{"formula": "Zn₂CdSeS₂", "sg": "Cc", "xc": "r²SCAN", "cell volume (Z = 4) [Å³]": 537.5}
{"formula": "Sr₃Ca₃Pb₁₀ intermetallic", "sg": "C2", "xc": "HSE12s", "unit-cell volume [Å³]": 1039, "number of formula units Z": 2}
{"formula": "Nb₂AuCuAg₄Te₈", "sg": "I4̄m2", "xc": "GGA-PBEsol", "volume of the unit cell (32 atoms) [Å³]": 951.6}
{"formula": "W2FeB2", "sg": "Immm", "xc": "r²SCAN", "conventional cell volume [Å³]": 103.4, "number of formula units Z": 2, "volume per atom [Å³]": 10.34}
{"formula": "TaK₂PN₄", "sg": "I4̄", "xc": "r²SCAN", "volume of the conventional unit cell (Z = 2) [Å³]": 254.1, "volume per atom [Å³]": 15.88}
{"formula": "HfTi₂B₆ (hafnium titanium boride)", "sg": "P6/mmm", "xc": "OFR2", "unit cell volume (9 atoms) [Å³]": 81.03, "volume per atom [Å³]": 9.003}
{"formula": "Nb₃VC₂N₂", "sg": "P4/mmm", "xc": "r2SCAN-L", "unit cell volume [Å³]": 84.53, "number of formula units Z": 1, "volume per atom [Å³]": 10.57}
{"formula": "Na₂TeF₆", "sg": "P312", "xc": "DFT-LDA", "conventional cell volume [Å³]": 125.5, "number of atoms in the cell": 9, "volume per atom [Å³]": 13.94}
{"formula": "MnZrSrBaO₆", "sg": "F4̄3m", "xc": "HSE", "remark": "not the ground state", "unit cell volume [Å³]": 506.5, "number of formula units Z": 4}
{"formula": "BaYbPBr", "sg": "R3m", "xc": "GGA-PBE", "unit cell volume (hexagonal axes) [Å³]": 385.7, "number of formula units Z": 3, "volume per atom [Å³]": 32.14}
{"formula": "Cu₃Si (copper silicide)", "sg": "Pm3̄m", "xc": "PET-OMAD-S (machine-learned potential)", "cell volume [Å³]": 46.16, "number of formula units Z": 1}
{"formula": "GeBiSbSe4", "sg": "R3m", "xc": "rev-vdW-DF2", "unit cell volume (hexagonal axes) [Å³]": 560.4, "number of atoms in the cell": 21}
{"formula": "Ca3N2", "sg": "P63/mmc", "xc": "r²SCAN", "unit cell volume (Z = 2) [Å³]": 189.5}
{"formula": "Nb₁₂MoO₃₃ (niobium molybdenum oxide)", "sg": "P1", "xc": "r²SCAN", "volume of the unit cell (Z = 1) [Å³]": 638.0}
{"formula": "V2OH2F2", "sg": "C2/c", "xc": "GGA-PBEsol", "unit cell volume (28 atoms) [Å³]": 299.3, "volume per atom [Å³]": 10.69}
{"formula": "Co2HfSi2", "sg": "I4/mmm", "xc": "PET-OMAD-S (machine-learned potential)", "unit cell volume [Å³]": 129.8, "number of formula units Z": 2}
{"formula": "PbPu₂O₆ (lead plutonium oxide)", "sg": "C2/m", "xc": "r²SCAN", "unit cell volume [Å³]": 314.8, "number of formula units Z": 2}
{"formula": "YbMg₂Nb₆O₁₁ (ytterbium magnesium niobium oxide)", "sg": "P3̄m1", "xc": "r²SCAN", "unit cell volume (Z = 1) [Å³]": 245.4}
{"formula": "Hf₃Cu₂ intermetallic", "sg": "I4/mmm", "xc": "r²SCAN", "unit cell volume (Z = 2) [Å³]": 177.9}
{"formula": "Ga₃Al₃P₅As", "sg": "P1", "xc": "HSE", "unit cell volume (12 atoms) [Å³]": 250.3}
{"formula": "Mn₂Be₂Zn₂Ba₂As₂Te₅", "sg": "I4̄m2", "xc": "r2SCAN+rVV10", "unit cell volume [Å³]": 780.0, "number of atoms in the cell": 30, "volume per atom [Å³]": 26.00}
{"formula": "InGaAsP", "sg": "R3m", "xc": "r²SCAN", "unit cell volume (hexagonal axes) [Å³]": 291.1, "number of atoms in the cell": 12, "volume per atom [Å³]": 24.26}
{"formula": "Bi₂Mg₃S₂Cl₈", "sg": "C2/m", "xc": "r2SCAN+D4", "unit cell volume [Å³]": 731.6, "number of atoms in the cell": 30}
{"formula": "CaNi₄C (calcium nickel carbide)", "sg": "P6/mmm", "xc": "GGA-PBE", "cell volume (12 atoms) [Å³]": 147.1}